Computed values

When Zn2SbMn3O8 (space group R-3m) is calculated with HSE06 hybrid DFT (remark: not the ground state), the net magnetic moment is 14.0 μB/formula unit.